crystal & symmetry & system & functional & result \\
\hline
Ca$_5$Ac$_2$ & I4/mmm & - & r²SCAN & bulk modulus 19 GPa \\
Sr3GeN3 & R-3 & electrons & HSE06+SOC & maximum S²σ/τ at 300 K 4.1 ×10¹⁰ W/(m K² s); maximum S²σ/τ at 600 K 11 ×10¹⁰ W/(m K² s); maximum S²σ/τ at 900 K 17 ×10¹⁰ W/(m K² s) \\
AgAl$_5$Te$_8$ & P-42m & - & r2SCAN+rVV10 & rms atomic displacement of silver per Cartesian direction at 298 K 0.162 Å; rms atomic displacement of aluminum per Cartesian direction at 298 K 0.115 Å; rms atomic displacement of tellurium per Cartesian direction at 298 K 0.116 Å \\
ZnPtF6 & P-31c & at 600 K & r²SCAN & intragrain lattice thermal conductivity along a for a grain size of 100 nm 2.0 W/m-K; lattice thermal conductivity κ$_L$ of an individual 100 nm crystallite along the b axis 2.0 W/m-K; intragranular κ$_{lat}$ along the c axis (grain size 100 nm) 3.0 W/m-K \\